We ran DFT (r2SCAN) on Ce3Pr2TbN6 in C2/m (remark: 4f levels left out) and found that its theoretical energy band gap is 0.00 eV. We ran DFT (r2SCAN) on SrMn2S4 in Fdd2 and found that its Pugh's ratio B/G is 2.41, its longitudinal wave speed cL is 4.70 km s⁻¹, its transverse elastic wave velocity vt is 2.43 km s⁻¹, its mean acoustic wave velocity is 2.72 km s⁻¹, its Debye temperature is 289 K and its minimum lattice thermal conductivity is 0.68 W/m·K. We ran DFT (r2SCAN) on Pd2AgZn in P4/mmm and found that its N(E) within ~0.2 eV of EF is 0.227 states/eV per atom, its direction-averaged ωp is 6.582 eV, its unscreened plasma energy in the basal plane is 6.555 eV, its Drude plasma energy ħω_p along the c axis is 6.635 eV, its ρ0λ averaged over transport directions is 12.11 10⁻¹⁶ Ω m² and its resistivity–mean free path product in the basal plane is 12.34 10⁻¹⁶ Ω m². We ran DFT (r2SCAN) on ω-Zr in P6/mmm and found that its Zr RMS displacement per axis at 298 K is 0.082 Å. We ran DFT (r2SCAN) on Y5Ru2Sb in I4/mcm and found that its imaginary part of the interband dielectric function at 0.5 eV is 53, its imaginary part of the interband dielectric function at 0.75 eV is 42, its imaginary part of the interband dielectric function at 1 eV is 30, its imaginary part of the interband dielectric function at 1.25 eV is 27, its imaginary part of the interband dielectric function at 1.5 eV is 26 and its imaginary part of the interband dielectric function at 2 eV is 20. We ran r2SCAN shifted to the HSE06 gap on Yb(CO3)(OH) in P212121 and found that its RI (long-wavelength limit) is 1.71, its high-frequency dielectric constant is 2.94, its refractive index at 589 nm is 1.73, its zero-frequency electronic birefringence Δn(0) is 0.045, its optical anisotropy Δn (589 nm) is 0.044 and its Abbe value is 47. When holes in ilmenite-type TiSnO3 in R-3 is calculated with r2SCAN + spin-orbit coupling, the Seebeck coefficient at 300 K and a carrier concentration of 1e+18 cm⁻³ is 392 μV K⁻¹, the Seebeck coefficient at 300 K and a carrier concentration of 1e+19 cm⁻³ is 203 μV K⁻¹ and the Seebeck coefficient at 300 K and a carrier concentration of 1e+20 cm⁻³ is 64 μV K⁻¹. We ran DFT (r2SCAN) on LaPd2Al in R-3m (remark: without LO-TO splitting) and found that its top zone-centre optical mode is 288 cm⁻¹. When TiFe2Pb in Fm-3m is calculated with DFT-LDA, the ΔEf is -0.03 eV atom⁻¹. We ran SevenNet-0 (machine-learned potential) on Sn_Co in Heusler FeCo2Ge (substitution level 1/16) and found that its substitutional energy is 2.92 eV. When Na3Sc(PO4)2 in C2/m is calculated with DFT (r2SCAN), the density-of-states mass of conduction electrons is 4.2 m0, the Nc at 300 K is 2.2e+20 per cm³, the energy difference between the first and second conduction bands is 0.16 eV, the mh* is 3.3 m0, the hole density-of-states effective mass is 4.1 m0 and the effective density of states for holes at T = 300 K is 2.1e+20 per cm³. When LaAlGe (lanthanum aluminum germanide) in P-6m2 is calculated with DFT (r2SCAN), the partial DOS of La 5d states at EF per eV and La atom is 0.22, the partial DOS of La 4f states at EF per eV and La atom is 0.077, the partial DOS of Al 3p states at EF per eV and Al atom is 0.10, the partial DOS of Ge 4s states at EF per eV and Ge atom is 0.050 and the partial DOS of Ge 4p states at EF per eV and Ge atom is 0.070. When AgCoS2 in P63/mmc is calculated with hybrid DFT (HSE06), the theoretical energy band gap is 1.27 eV. We ran DFT (r2SCAN) on BaCa2MgSi2O8 in P-3 and found that its shortest Si–O distance is 1.60 Å, its shortest Mg–O distance is 2.07 Å, its shortest Ca–O distance is 2.26 Å and its shortest Ba–O distance is 2.79 Å. We ran DFT (r2SCAN) on barium monoferrite (BaFe2S4) in I4/m and found that its elastic constant C16 is -9.2 GPa. When NiTeSe in P3m1 is calculated with DFT (PBEsol), the resistivity ρ at 300 K is 20.7 μΩ-cm. We ran HISS+SOC on LaY4Ta2O12 in Cm (remark: doubtful: it includes the strain energy of another functional's geometry) and found that its E_mix (ref. La5Ta2O12 and Y5Ta2O12, both C2/m) is 17.49 meV per atom. We ran PBEsol+SOC on RuNiZn2 in P4/mmm (same cell size and shape as FeNiZn2) and found that its N(E) within ~0.2 eV of EF is 0.840 states/eV per atom. When NbNS in Immm is calculated with r2SCAN+D3(BJ)+SOC, the N(E) within ~0.2 eV of EF is 0.248 states/eV per atom. We ran DFT (PBEsol) on Ba3Ca3Se5S in Cm and found that its longitudinal sound velocity vl (polycrystalline) is 4.273 km s⁻¹, its transverse sound velocity vt of the polycrystalline aggregate is 2.452 km s⁻¹ and its ΘD (elastic) is 262.7 K. When V_Ba in BaMg(CO3)2 (barium magnesium carbonate) in R-3 is calculated with r2SCAN with HSE06 band edges (remark: further charges may be stable), the zero-phonon line (ZPL) for electron capture at q = -1 is 4.30 eV, the lattice relaxation energy for electron capture by the -1 charge state is 1.37 eV, the mean phonon energy ħω for electron capture at q = -1 is 89 meV, the classical nonradiative multiphonon (NMP) barrier for electron capture in charge state -1 is 1.58 eV, the peak photon energy emitted if electron capture by the -1 charge state is radiative is 2.93 eV and the emission FWHM at 300 K for electron capture in charge state -1 is 0.85 eV. We ran r2SCAN+rVV10 on Ba3Ga2Bi4 in C2/c and found that its VB1–VB2 splitting is 0.37 eV. We ran DFT (r2SCAN) on Yb5Si3 in P63/mcm and found that its shortest Yb–Si distance is 2.88 Å. We ran HSE06 + spin-orbit coupling on the AlAs–ZnSe heterointerface on a (110) GaAs substrate (remark: this method failed a lab check: barrier for electrons) and found that its conduction band discontinuity ΔEc (positive if higher in ZnSe) is -0.180 eV.